| Compound | Symmetry | System | Method | Remark | Result |
|---|---|---|---|---|---|
| MgHfIrAl | #216 | - | DFT (r2SCAN) | signs depend on the cell's orientation | piezoelectric stress coefficient (e14) 1.22 C/m² |
| TiMo3B4 | Pmm2 | - | DFT (r2SCAN) | - | electron-phonon coupling constant λ 0.449; electrons' mean free path at 300 K 6.995 nm |
| HoTl3 | #221 | - | DFT (r2SCAN) | - | shear modulus 17.2 GPa; Young's modulus 46.9 GPa; Poisson ratio 0.36; density 12.4 g/cm³; hydrostatic bulk modulus 55.9 GPa; universal anisotropy index 0.35 |
| kyawthuite (BiSbO4) | #15 | chromium substitutional on antimony (Cr(Sb)) | r2SCAN with HSE06 band edges | - | transition level above valence band (-1/-2) 2.38 eV; transition level below conduction band (-1/-2) 1.91 eV |
| tungsten digermanide deposited on 3C-SiC(001) | - | - | DFT (r2SCAN) | - | interface energy 2.12 J/m² |
| CaY2Te4 | #74 | - | r2SCAN+rVV10 | - | bulk modulus 38 GPa |
| GaAl2Te3 | #12 | - | r2SCANh | - | theoretical smallest direct gap 2.289 eV |
| CsRbS2 | #44 | neutral vacant rubidium site (Vac(Rb)), cell size N_atoms = 32 | DFT (LDA) | doubtful | net spin moment of the cell 0.000 μB; largest spin moment on one atom 0.000 μB |
| non-crystalline Si29.2Ta4.3Y2.1O48.3N16.1 | - | - | DFT (r2SCAN) | a learned potential made the glass | theoretical gap with tail states 2.685 eV |
| NpCCl | #12 | - | r2SCAN+rVV10 | - | sizes of spin moments (with spin-orbit coupling, Np) 2.94 μB |
| kesterite Cu2ZnGeS4 | I-4 | temperature: 300 | DFT (r2SCAN) | - | lattice thermal conductivity in its best direction at 300 K by the Boltzmann equation in r2SCAN 8.47 W/(m K); mean lattice thermal conductivity with one isotope of each element at 300 K by the Boltzmann equation in r2SCAN 8.52 W/(m K); share of the heat-carrying phonons' scattering that is by four-phonon collisions at 300 K by the Boltzmann equation in r2SCAN 13.3 %; free path beyond which half of the heat is carried at 300 K by the Boltzmann equation in r2SCAN 157.2 nm; lattice thermal conductivity along a at 300 K by the Boltzmann equation in r2SCAN 8.47 W/(m K); lattice thermal conductivity along b at 300 K by the Boltzmann equation in r2SCAN 8.47 W/(m K) |
| LaGdS3 | #62 | - | DFT (r2SCAN) | - | mean spins with what they induce (Gd) 7 μB |